DFT results

With MS0, we obtain for ScNb4Cu [P4/mmm] (on the lattice of ScZr4Cu) a calculated band gap of 0.00 eV.
With r2SCAN, we obtain for CsMn(CN)3 [Fm-3m] (at 600 K) a cubic force at classical thermal amplitudes (% of harmonic) of 21.
With r2SCAN, we obtain for Rb2BaCr2O8 [R-3m] an electron effective mass m* of 4.60 m_e.
With PBEsol+DMFT, we obtain for L12 TiPt3 [Pm-3m] (-2% uniaxial strain along [111]) a largest local d moment surviving at long times in the paramagnet of 0.093 Bohr magnetons, a largest instantaneous d-electron local moment of 1.555 Bohr magnetons and a quasiparticle mass renormalisation of 1.075.
Calculations on a 2D sheet of tantalum ditelluride (TaTe2) [P-6m2] (4 layers) with HSE06+D3(BJ) (remark: doubtful: the cells may differ in a second way, such as a distortion that only some of them made, so their differences needn't come from the stated change) yield an E_vac − E_F of 5.12 eV.
With r2SCAN, we obtain for a random substitutional alloy of Sn0.05Zr0.95O2 [P2_1/c] an atomic volume of 11.8 Å^3/atom.
With r2SCAN, we obtain for Sc2Rh3Ga2 [C2/m] an orbital-resolved DOS at E_F for Sc 3d (eV⁻¹ per Sc atom) of 0.35, an orbital-resolved DOS at E_F for Rh 4d (eV⁻¹ per Rh atom) of 0.27, an orbital-resolved DOS at E_F for Ga 4s (eV⁻¹ per Ga atom) of 0.030 and an orbital-resolved DOS at E_F for Ga 4p (eV⁻¹ per Ga atom) of 0.37.
With r2SCAN+rVV10, we obtain for Pd(NH3)2(NO2)2 [P-1] an average volume of palladium atoms by Bader partitioning of 19.4 Å^3, an average volume of oxygen atoms by Bader partitioning of 15.3 Å^3, an average volume of nitrogen atoms by Bader partitioning of 10.9 Å^3 and an average volume of hydrogen atoms by Bader partitioning of 3.1 Å^3.